First-principles data

We ran Boltzmann equation in the hybrid HSE06 on monoclinic GaAlO3 and found that its proportion of lattice thermal conductivity due to interband phonon tunnelling at 300 K (Boltzmann transport, HSE06) is 1.00 %, its κph anisotropy ratio (max/min, 300 K, HSE06-BTE) is 1.86, its smallest principal value of the HSE06 BTE lattice thermal conductivity tensor at 300 K is 18.99 W/(m K), its phonon ⟨Γ/ω⟩ at 300 K (HSE06, BTE) is 1.00 % and its κl,avg (HSE06, T = 300 K) is 25.6 W/(m K).
When CaSc2O4 (Pnma) is calculated with Boltzmann equation in the hybrid HSE06, the proportion of lattice thermal conductivity due to interband phonon tunnelling at 300 K (Boltzmann transport, HSE06) is 10.00 %, the κph anisotropy ratio (max/min, 300 K, HSE06-BTE) is 2.38, the smallest principal value of the HSE06 BTE lattice thermal conductivity tensor at 300 K is 4.64 W/(m K), the phonon ⟨Γ/ω⟩ at 300 K (HSE06, BTE) is 1.90 %, the average κL at 300 K (HSE06, BTE) is 6.77 W/(m K) and the average lattice thermal conductivity at 300 K for a grain size of 20 nm (HSE06) is 3.76 W/(m K).